Calculated properties

Crystal	Space group	Functional	Maximum absolute site-projected moment within Fe spheres [μB]
TiFeF₆	C2	HSE	3.50